First-principles data

BiAlB2O6 [C2] by HSE06 => cell volume 286.8 Å³, number of atoms in the cell 20, volume per atom 14.34 Å³
Co4Fe8SiGe3 [P-43m] by HSE06 (remark: doubtful) => cell volume V 192.9 Å³, number of formula units Z 1, volume per atom 12.06 Å³
Li5Si2 [R-3m] by r2SCAN+rVV10 => volume of the unit cell (hexagonal axes) 297.6 Å³, number of atoms in the cell 21
simple cubic phosphorus by optB88-vdW => cell volume V (1 atom) 15.14 Å³